First-principles data

* SnTaNbS₅O in Cm: PBEsol (remark: doubtful: the cell and its end members may not have kept one structure) mixing enthalpy with respect to Cm SnTaNbO₆ and Cm SnTaNbS₆ 11.84 meV/atom